AM05 gives HgLiNaTe2 (space group #119) a reciprocal of the direction-averaged inverse hole effective mass of 0.537 mₑ.
r²SCAN predicts that Mg6S4TeSe (space group #1) (remark: doubtful) has a reciprocal of the direction-averaged inverse hole effective mass of 0.719 mₑ.
r²SCAN gives Ca2MgTeS2 (space group C2/c) a reciprocal of the direction-averaged inverse hole effective mass of 0.519 mₑ and a highest Γ-point phonon frequency of the simulation cell of 311.0 cm⁻¹.
MGGAC predicts that Ag2CdGeS2Se2 (space group Fmm2) (remark: doubtful) has a reciprocal of the direction-averaged inverse hole effective mass of 0.878 mₑ.
r²SCAN gives GaMn2LiO4 (space group #121) (remark: not the ground state; doubtful: the gap is so narrow that the bands may be inverted) a reciprocal of the direction-averaged inverse hole effective mass of 0.592 mₑ.
TASK gives Al2InYN4 (space group #82) (remark: doubtful) a reciprocal of the direction-averaged inverse hole effective mass of 1.347 mₑ.
r²SCAN gives WCaSrBaO6 (space group #82) (remark: doubtful) a reciprocal of the direction-averaged inverse hole effective mass of 3.669 mₑ.
r2SCAN+D3(BJ) gives C17H15NO4 (space group #1) (-2% biaxial strain in the (001) plane) (remark: doubtful) a reciprocal of the direction-averaged inverse hole effective mass of 5.231 mₑ.
vdW-DF-cx predicts that Tl2SrSe2O8 (space group #166) (remark: doubtful) has a reciprocal of the direction-averaged inverse hole effective mass of 2.501 mₑ.
r²SCAN predicts that BeMgSi2As4 (space group #82) has a reciprocal of the direction-averaged inverse hole effective mass of 0.270 mₑ, a G_VRH of 43.73 GPa, a Young's modulus (Voigt–Reuss–Hill average) of 109.6 GPa, a highest Γ-point phonon frequency of the simulation cell of 476.9 cm⁻¹, an excess enthalpy over a mechanical mixture of I-42d MgSiAs2 and I-42d BeSiAs2 of 46.00 meV/atom and a ν_H of 0.254.
r²SCAN predicts that ordered In0.25Ga0.5Al0.25As0.25Sb0.75 (space group #8) has a reciprocal of the direction-averaged inverse hole effective mass of 0.097 mₑ, a highest Γ-point phonon frequency of the simulation cell of 335.7 cm⁻¹ and an excess enthalpy over a mechanical mixture of Cm Ga3AlAsSb3 and Cm In3AlAsSb3 of -11.77 meV/atom.
PBEsol predicts that RbCsS (space group #166) (remark: doubtful) has a reciprocal of the direction-averaged inverse hole effective mass of 2.412 mₑ.